Calculations on CdGaSbS (R3m) with r²SCAN+rVV10 yield a specific heat at constant volume at 298 K of 0.279 J/g·K.
With r²SCAN, we obtain for Sr2Zn2O2SeS (P3m1) a specific heat at constant volume at 298 K of 0.397 J/g·K.
With r²SCAN+rVV10, we obtain for ethylene glycol (C2H6O2) a specific heat at constant volume at 298 K of 1.34 J/g·K.
Calculations on La2Cu2O2TeS (P4mm) with r²SCAN yield a specific heat at constant volume at 298 K of 0.306 J/g·K.
Calculations on C8H10CoN4O6S2 (P-1) with r²SCAN+rVV10 yield a specific heat at constant volume at 298 K of 0.897 J/g·K.
With r²SCAN+U, we obtain for BaFe(SeO4)2 (P-1) a specific heat at constant volume at 298 K of 0.467 J/g·K.
With r²SCAN+rVV10, we obtain for MgZnSe2 (P3m1) a specific heat at constant volume at 298 K of 0.375 J/g·K.
Calculations on KMgIrCl6 (P-31c) with r²SCAN+rVV10 yield a specific heat at constant volume at 298 K of 0.441 J/g·K.
With r²SCAN+U, we obtain for Ca5CoO6 (C2/m) a specific heat at constant volume at 298 K of 0.706 J/g·K.
Calculations on Sc(NH3)Cl3 (P-1) with r²SCAN+rVV10 yield a specific heat at constant volume at 298 K of 0.784 J/g·K.
Calculations on WBrCl3 (P-1) with r²SCAN+U+rVV10 yield a specific heat at constant volume at 298 K of 0.314 J/g·K.
With r²SCAN, we obtain for Ba4CaF10 (I4/m) a specific heat at constant volume at 298 K of 0.443 J/g·K.
Calculations on SrS2O7 (P-1) with r²SCAN yield a specific heat at constant volume at 298 K of 0.612 J/g·K.
With r²SCAN+rVV10, we obtain for ScOI (C2/m) a specific heat at constant volume at 298 K of 0.336 J/g·K.
With r²SCAN, we obtain for rock-salt CsF (Fm-3m) a specific heat at constant volume at 298 K of 0.320 J/g·K.
Calculations on Sr2Pd3O8 (C2/m) with r²SCAN yield a specific heat at constant volume at 298 K of 0.397 J/g·K.